{"formula": "KBaYSi2O7", "sg": "P21/c, monoclinic", "case": "Zr_Y defect", "xc": "r2SCAN with HSE06 band edges", "unpaired-spin count for q = +1": 0.00, "unpaired-spin count for q = 0": 1}